Computed values

Calculations on CuPt-ordered GaAlAs2 with GGA-PBEsol yield a unit cell volume (hexagonal axes) of 273.1 Å³ and a number of formula units Z of 3. Calculations on V2TaNbC4 (P4/mmm, no. 123) with MACE-MPA-0 (machine-learned potential) yield a unit-cell volume of 81.98 Å³, a number of atoms in the cell of 8 and a volume per atom of 10.25 Å³. Calculations on Ir4Si3 (I-43d, no. 220) with r²SCAN yield a volume of the conventional unit cell (Z = 4) of 403.5 Å³. Calculations on CsPuF5 (C2/c, no. 15) with r2SCAN+U yield a conventional cell volume of 745.4 Å³ and a number of atoms in the cell of 28. Calculations on BaAgGe3 (I4mm) with r2SCAN+SOC yield a unit cell volume of 230.3 Å³ and a number of atoms in the cell of 10. With SevenNet-l3i5 (machine-learned potential), we obtain for LiCuO (Cmcm, no. 63) a unit cell volume of 157.0 Å³, a number of atoms in the cell of 12 and a volume per atom of 13.09 Å³. With r²SCAN, we obtain for YRuSi (Pnma, no. 62) a unit cell volume (Z = 4) of 214.2 Å³. With GGA-PBEsol, we obtain for K3B2Nb3O12 (P-62m) a unit-cell volume (20 atoms) of 262.1 Å³ and a volume per atom of 13.10 Å³. With r²SCAN, we obtain for Au6Sn2Si (P21/c, no. 14) a unit-cell volume (Z = 2) of 363.1 Å³ and a volume per atom of 20.17 Å³. With GGA-PBEsol, we obtain for In2GaAl2N5 (R3m) a unit cell volume (hexagonal axes) of 377.8 Å³ and a number of atoms in the cell of 30. Calculations on Sc5HfAg4 (P4/mmm) with r²SCAN yield a cell volume V (Z = 1) of 205.7 Å³. Calculations on LaCu (Cmcm, no. 63) with r²SCAN yield a unit cell volume of 198.3 Å³, a number of formula units Z of 4 and a volume per atom of 24.79 Å³. Calculations on KGaSi (P63/mmc) with HSE yield a unit-cell volume of 164.6 Å³, a number of atoms in the cell of 6 and a volume per atom of 27.43 Å³. Calculations on CaAsP (C2, no. 5) with r²SCAN yield a unit cell volume of 274.8 Å³, a number of atoms in the cell of 12 and a volume per atom of 22.90 Å³. Calculations on Na2O (Fm-3m, no. 225) with GGA-PBEsol yield a unit-cell volume of 169.1 Å³ and a number of formula units Z of 4. Calculations on Pd3Cd3Sb2 (Pm, no. 6) with GGA-PBE yield a cell volume (Z = 1) of 166.2 Å³. Calculations on PtCu2 (P-3m1, no. 164) with r²SCAN yield a unit cell volume of 39.03 Å³ and a number of atoms in the cell of 3. Calculations on cubic HgTe (F-43m, no. 216) with r2SCAN+SOC yield a conventional cell volume (Z = 4) of 283.2 Å³. With GGA-PBEsol, we obtain for tetragonal MoO2 a unit cell volume (Z = 2) of 67.50 Å³. Calculations on TaNb3As4P4 (P1) with PET-MAD-S 1.6 (machine-learned potential) yield a volume of the unit cell of 206.4 Å³ and a number of atoms in the cell of 12. With GGA-PBEsol, we obtain for Mg4Cd3O7 (I4/mmm, no. 139) a volume of the conventional unit cell (Z = 2) of 313.4 Å³. With MACE-MPA-0 (machine-learned potential), we obtain for Ag2ZnO4 (I41/a, no. 88) a unit cell volume (Z = 4) of 339.5 Å³. Calculations on MgZn5Se6 (P3m1, no. 156) with LDA yield a cell volume V of 266.0 Å³ and a number of atoms in the cell of 12. With GGA-PBEsol, we obtain for Pt2AgGa (P4/mmm, no. 123) a volume of the unit cell of 60.32 Å³ and a number of formula units Z of 1.